DFT results

Crystal	Space group	Case	Method	Remark	Result
orthorhombic Ge2PbSi5	Pmm2	at 6 gigapascals	PBEsol	doubtful	Im(ñ) at 589 nm 0.928
orthorhombic PTa	Cmcm	-	PBEsol	doubtful: two programs disagree under PBEsol	Im(ñ) at 589 nm 3.166
orthorhombic AgAuCuIn	Pmm2	-	PBEsol	-	Im(ñ) at 589 nm 3.073; Im(ñ) at 193 nm 1.546